DFT results

Within r²SCAN, cubic Zr6ZnGa (space group Fm-3m, no. 225) is found to have a unit-cell volume of 655.0 Å³ and a number of atoms in the cell of 32.
LaCo2Ge2 (space group I4/mmm) was studied in PET-OMat-S (machine-learned potential), where its unit-cell volume (Z = 2) equals 173.0 Å³.